Calculated properties

When Ni(001)/MoN(0001) is calculated with r2SCAN+rVV10, the interfacial cleavage energy is 3.91 J m⁻², the work of adhesion (limited to the metal's work of cohesion) is 3.91 J m⁻², the equilibrium contact angle is 70.1 deg and the interface distance d_int is 1.17 Å.

When P63/mmc BN(0001) on Fm-3m PbSe(111) is calculated with r2SCAN+rVV10, the work of separation (WoS) is 0.220 J m⁻², the shortest interatomic distance across the interface is 3.33 Å and the interface dipole (ID) is -0.240 eV.

When Fm-3m PbS(111) on R-3m RbYS2(0001) is calculated with r2SCAN+rVV10, the work of separation (WoS) is 0.996 J m⁻², the shortest interatomic distance across the interface is 3.11 Å and the interface dipole (ID) is 3.17 eV.

When Au(001)/Mo2N(100) is calculated with r2SCAN+rVV10, the interfacial cleavage energy is 2.85 J m⁻², the work of adhesion (limited to the metal's work of cohesion) is 2.79 J m⁻², the equilibrium contact angle is 0 deg and the interface distance d_int is 2.26 Å.

We ran r2SCAN+rVV10 on tetragonal HfH2(112)/NaCl-type NdSb(100) and found that its work of separation (WoS) is 1.57 J m⁻², its shortest interatomic distance across the interface is 2.69 Å and its contact potential is -0.62 eV.

We ran r2SCAN+rVV10 on fcc Cu(100)/cubic RuS2(100) (remark: this method failed a lab check: work of separation) and found that its work of separation (WoS) is 2.01 J m⁻².

We ran r2SCAN+rVV10 on Zn(0001)/CoSi2(110) and found that its interfacial cleavage energy is 2.15 J m⁻², its work of adhesion (limited to the metal's work of cohesion) is 1.15 J m⁻², its equilibrium contact angle is 0 deg and its interface distance d_int is 1.99 Å.

When I4/m Ti5Te4(110) on P-3m1 SnS2(0001) is calculated with r2SCAN+rVV10 (remark: this method failed a lab check: work of separation), the work of separation (WoS) is 0.490 J m⁻².

We ran r2SCAN+rVV10 on cubic YSb(100)/hexagonal V2AlC(10-10) and found that its work of separation (WoS) is 1.25 J m⁻², its shortest interatomic distance across the interface is 2.58 Å and its contact potential is -0.28 eV.

We ran r2SCAN+rVV10 on Sr(001)/Ti2N(101) and found that its interfacial cleavage energy is 1.57 J m⁻², its work of adhesion (limited to the metal's work of cohesion) is 0.837 J m⁻², its equilibrium contact angle is 0 deg and its interface distance d_int is 1.95 Å.

We ran r2SCAN+rVV10 on Re(0001)/Ta-terminated Ta2N(0001) and found that its interfacial cleavage energy is 6.04 J m⁻², its work of adhesion (limited to the metal's work of cohesion) is 6.04 J m⁻², its equilibrium contact angle is 28 deg and its interface distance d_int is 2.19 Å.

We ran r2SCAN+rVV10 on Pm-3m Ni3Ge(110) on Cmcm CaAg(111) and found that its work of separation (WoS) is 2.73 J m⁻², its shortest interatomic distance across the interface is 2.54 Å and its contact potential is 1.13 eV.

When antiperovskite Ti3AlC(100)/cubic NaBr(100) is calculated with r2SCAN+rVV10 (remark: this method failed a lab check: work of separation), the work of separation (WoS) is 0.834 J m⁻².

We ran r2SCAN+rVV10 on face-centered cubic Pb(110)/cubic PbSe(110) (remark: this method failed a lab check: work of separation) and found that its work of separation (WoS) is 0.593 J m⁻².

When P42/mnm CrO2(110) on F-43m CdSe(110) is calculated with r2SCAN+rVV10 (remark: this method failed a lab check: work of separation), the work of separation (WoS) is 0.882 J m⁻².

When triclinic HfZrO4(101) [baddeleyite (-101)]/hexagonal BN(0001) is calculated with r2SCAN+rVV10, the work of separation (WoS) is 0.445 J m⁻², the shortest interatomic distance across the interface is 1.54 Å and the interface dipole (ID) is -0.170 eV.